Simulation summary

tetragonal molybdenum digermanide, no spin; r²SCAN; density: 8.88 g/cm³; cohesive energy: 4.56 eV/atom; states at Fermi level: 0.116 per eV per atom [lab value: MoGe2 (β, MoSi2 type, I4/mmm): density = 8.91 g/cm³ (calculated from X-ray cell)]
Ba4BeO3Te2 (P63/mmc); r²SCAN; density: 4.82 g/cm³; energy above competing phases: 55 meV/atom
Au3BiI6 (R-3); r²SCAN+rVV10; density: 7.04 g/cm³; energy above competing phases: 43 meV/atom; cohesive energy: 2.45 eV/atom
Sr3Zr2O5(O2)2 (Cmc21); r²SCAN+rVV10; density: 5.25 g/cm³; energy above competing phases: 42 meV/atom; cohesive energy: 6.14 eV/atom